Calculated properties

Calculations on MoGeSi (space group P4mm) with MACE-MPA-0 (machine-learned potential) yield a volume of the unit cell of 174.0 Å³ and a number of atoms in the cell of 12.